Task: estimate the r²SCAN result for tetragonal Ru<sub>8</sub>Ta (I4/mmm).
Answer: cell volume (18 atoms) 253.6 Å³

Q: What does r²SCAN+U give for tetragonal FeO<sub>6</sub>Ru<sub>2</sub> (P4<sub>2</sub>/mnm)?
A: The cell volume (Z = 2) is 189.2 Å³ and the volume per atom is 10.51 Å³.

Task: estimate the HSE result for tetragonal AgCa<sub>2</sub>Ni<sub>4</sub>Sb<sub>3</sub> (P-4m2).
Answer: cell volume (10 atoms) 190.9 Å³ and volume per atom 19.09 Å³

Task: estimate the r²SCAN result for monoclinic Ag<sub>2</sub>CsF<sub>7</sub> (C2/c).
Answer: cell volume (Z = 4) 709.6 Å³ and volume per atom 17.74 Å³

Task: estimate the SOGGA11 result for cubic Al<sub>3</sub>Cu (Pm-3n).
Answer: cell volume 128.0 Å³, number of atoms in the cell 8 and volume per atom 16.00 Å³

Task: estimate the r²SCAN+U result for triclinic CoO<sub>6</sub>Pd<sub>2</sub>Zr (P-1).
Answer: cell volume 227.8 Å³, number of formula units Z 2 and volume per atom 11.39 Å³

Task: estimate the DFT-LDA result for rock-salt LaSb (Fm-3m).
Answer: cell volume 262.2 Å³ and number of atoms in the cell 8

Q: What does r²SCAN give for orthorhombic AlMg<sub>14</sub>Y (Amm2)?
A: The cell volume is 730.2 Å³, the number of formula units Z is 2 and the volume per atom is 22.82 Å³.